compound & symmetry & case & method & remark & conduction band minimum below the vacuum level [eV] \\
\hline
monoclinic ZrSnF$_{6}$(001) & P2/c & F-terminated, with F and F beneath, from the bulk band edges & r2SCAN+rVV10 & - & 3.68 \\
tetragonal Y$_{2}$MnO$_{4}$(AsO$_{4}$) & I$\bar{4}$m2 & (110) face, terminated by 2 O, with YAs beneath, from the bulk band edges & hybrid DFT (HSE06) & - & 5.13 \\
monoclinic ordered Hg$_{0.5}$Cd$_{0.5}$Te(010) & Cm & HgCdTe$_{2}$-terminated, with HgCdTe$_{2}$ beneath, from the bulk band edges & r2SCAN+rVV10 & - & 4.93 \\
monoclinic Ba$_{2}$MgO$_{3}$(010) & C2/c & terminated by 2 Ba, with 2 O beneath, from the bulk band edges & hybrid DFT (HSE06) & - & -1.34 \\
rhombohedral NiPbF$_{6}$(10$\bar{1}$0) & R$\bar{3}$ & t$_{film}$ = 4.5 Å & HISS & - & 6.21 \\
monoclinic K$_{3}$NdV$_{2}$O$_{8}$(100) & P2$_{1}$/m & terminated by half a layer of K, with O beneath, from the bulk band edges & DFT (r2SCAN) & 4f levels left out & 1.07 \\
CuAu-ordered GaSb$_{0.5}$As$_{0.5}$(100) & P$\bar{4}$m2 & GaAs-terminated, with GaSb beneath, from the bulk band edges & r2SCAN+rVV10 & - & 4.44 \\
Cu3VSe4 & P-43m & (111) surface, ending in 3 Cu over Se, from the bulk band edges & hybrid DFT (HSE06) & - & 4.73 \\
orthorhombic CoCrO$_{4}$ (cobalt chromate) & Cmcm & (112) face, O-terminated, with O, O and CrO beneath, from the bulk band edges & hybrid DFT (HSE06) & - & 5.52 \\
CsK2At3 & P-3m1 & (10-10) surface, 4.5 Å film & hybrid DFT (HSE06) & - & 2.21 \\
tetragonal CsTl$_{2}$NbTe$_{4}$(100) & I$\bar{4}$2m & t$_{film}$ = 16.4 Å & DFT (PBEsol) & - & 3.99 \\
chalcopyrite CuBSe$_{2}$(110) & - & t$_{film}$ = 3.7 Å & TASK & - & 3.20 \\
tetragonal BaPt$_{2}$S$_{3}$(100) & P4$_{1}$2$_{1}$2 & Pt-terminated, with S beneath, from the bulk band edges & DFT (r2SCAN) & - & 3.35 \\
orthorhombic MgNb$_{2}$O$_{4}$(011) & Pbcm & terminated by half a layer of Nb, with 2 O beneath, from the bulk band edges & DFT (r2SCAN) & - & 1.96 \\
monoclinic TeO$_{3}$ (tellurium trioxide) & C2/m & (001) face, terminated by 3 O, with 2 Te beneath, from the bulk band edges & r2SCAN+rVV10 & - & 6.67 \\
2H-copper scandium oxide(10$\bar{1}$0) & P6$_{3}$/mmc & CuO$_{2}$-terminated, with 2 Sc beneath, from the bulk band edges & hybrid DFT (HSE06) & - & 2.07 \\
tetragonal K$_{5}$HBr$_{4}$(001) & I4/mmm & t$_{film}$ = 16.0 Å & hybrid DFT (HSE06) & - & 1.01 \\
Sr4Ga(CN2)N3 & P21/c & (100) surface, ending in N over C, from the bulk band edges & hybrid DFT (HSE06) & - & 3.03 \\
δ-manganese orthogermanate(010) & - & O-terminated, with Mn beneath, from the bulk band edges & r2SCAN+U & - & 3.31 \\
tetragonal SrSnF$_{4}$(001) & P4/nmm & Sn-terminated, with 2 F beneath, from the bulk band edges & r2SCAN+rVV10 & - & 2.24 \\
perrierite-type Sr$_{4}$Ti$_{5}$Si$_{4}$O$_{22}$(20$\bar{1}$) & C2/m & terminated by half a layer of Ti, with 2 O beneath, from the bulk band edges & DFT (r2SCAN) & - & 4.65 \\
Ba2NCl & R-3m & (0001) surface, ending in half a plane of Cl over Ba, from the bulk band edges & hybrid DFT (HSE06) & - & 3.18 \\
tetragonal AgCuAl$_{2}$S$_{4}$(103) & I$\bar{4}$2m & terminated by half a layer of Ag, with S beneath, from the bulk band edges & hybrid DFT (HSE06) & - & 3.44 \\
tetragonal CsTiF$_{4}$(100) & P4/nmm & F-terminated, with TiF beneath, from the bulk band edges & r2SCAN+U & - & 2.91 \\